DFT results

Li2CuPuCl8 [P-1] by r²SCAN+U+rVV10 => closest Cu–Cl contact distance 2.30 angstrom, closest Li–Cl contact distance 2.45 angstrom, closest Pu–Cl contact distance 2.57 angstrom
monoclinic C17H20O [#9] by r²SCAN+rVV10 => closest C–H contact distance 1.08 angstrom, closest C–C contact distance 1.34 angstrom, closest C–O contact distance 1.38 angstrom
K3Er3ZrSe8 [R-3m] by r²SCAN+rVV10 => closest Zr–Se contact distance 2.73 angstrom, closest Er–Se contact distance 2.82 angstrom, closest K–Se contact distance 3.25 angstrom
hexagonal TiLi8O6 [#185] by DFT (r2SCAN) => closest Ti–O contact distance 1.81 angstrom, closest Li–O contact distance 1.93 angstrom
rhombohedral Al3ZnPd4 [#166] by DFT (r2SCAN) => closest Pd–Al contact distance 2.61 angstrom, closest Pd–Zn contact distance 2.65 angstrom
monoclinic Pd8V2Ti [#12] by DFT (r2SCAN) => closest V–Pd contact distance 2.66 angstrom, closest Ti–Pd contact distance 2.71 angstrom
hexagonal Ga9Co2Sr [#191] by DFT (r2SCAN) => closest Co–Ga contact distance 2.26 angstrom, closest Sr–Ga contact distance 3.44 angstrom
orthorhombic ordered Hf0.25Zr0.75Co [#47] by DFT (r2SCAN) => closest Hf–Co contact distance 2.75 angstrom, closest Zr–Co contact distance 2.76 angstrom
trigonal SnFe5 [#164] by DFT (r2SCAN) => closest Fe–Fe contact distance 2.43 angstrom, closest Fe–Sn contact distance 2.61 angstrom
tetragonal NpBaTlS4 [#107] by r²SCAN+rVV10 => closest Np–S contact distance 2.49 angstrom, closest Tl–S contact distance 3.04 angstrom, closest Ba–S contact distance 3.09 angstrom
tetragonal ordered GaI0.8Br0.2 [#79] by r²SCAN+rVV10 => closest Ga–Br contact distance 2.94 angstrom, closest Ga–I contact distance 3.21 angstrom
orthorhombic ordered K1.5Na0.5S [#72] by r²SCAN+rVV10 => closest Na–S contact distance 2.82 angstrom, closest K–S contact distance 3.08 angstrom